r2SCAN meta-GGA gives Sc2O3 (scandium oxide) in No. 33 a largest longitudinal piezoelectric stress coefficient of 1.23 C/m², a largest longitudinal piezoelectric strain coefficient of 22.3 pC/N, a largest longitudinal piezoelectric voltage coefficient of 112.0 mV m/N, a largest piezoelectric shear coefficient of 30.9 pC/N, a hydrostatic piezoelectric coefficient of 0.7 pC/N and a largest coupling of a longitudinal thickness vibration of 4.6 %.